Computed values

Q: What does rev-vdW-DF2 give for GeSiO3 (R-3)?
A: The cell volume V (hexagonal axes, Z = 6) is 373.5 Å³.

Q: What does r2SCAN meta-GGA give for CsAuGa (I-42m)?
A: The cell volume V is 828.2 Å³, the number of formula units Z is 8 and the volume per atom is 34.51 Å³.

Task: estimate the PET-OMAD-S (machine-learned potential) result for Hg2Zn2STe3 (R3m).
Answer: cell volume V (hexagonal axes) 694.6 Å³ and number of formula units Z 3

Q: What does MS0 give for PbGa2Te4 (Cccm)?
A: The cell volume V (28 atoms) is 895.7 Å³.

Task: estimate the r2SCAN+rVV10 result for InAl2Sb3 (Cc).
Answer: cell volume V 739.7 Å³ and number of atoms in the cell 24

Task: estimate the PET-OMAD-S (machine-learned potential) result for Ta2Nb2VN5 (C2/m).
Answer: cell volume V 202.9 Å³ and number of formula units Z 2

Q: What does EAM (force field) give for TiCo4Cu (F-43m)?
A: The cell volume V (Z = 4) is 303.0 Å³.

Q: What does r2SCAN meta-GGA give for Ba2Mg(BO3)2 (R-3m)?
A: The cell volume V (hexagonal axes, Z = 3) is 410.8 Å³ and the volume per atom is 12.45 Å³.

Q: What does r2SCAN meta-GGA give for Cu2SnSe2Te (Imm2)?
A: The cell volume V is 299.5 Å³, the number of formula units Z is 2 and the volume per atom is 24.96 Å³.

Q: What does SevenNet-0 (machine-learned potential) give for Co3Ni2 (R-3m)?
A: The cell volume V (hexagonal axes) is 163.1 Å³ and the number of atoms in the cell is 15.

Q: What does DFT (PBEsol) give for Ba3MgAg2 (P4/mmm)?
A: The cell volume V is 205.2 Å³ and the number of atoms in the cell is 6.

Task: estimate the HSE06 hybrid DFT result for Li2ZnGeSe4 (I-42m).
Answer: cell volume V (Z = 2) 369.9 Å³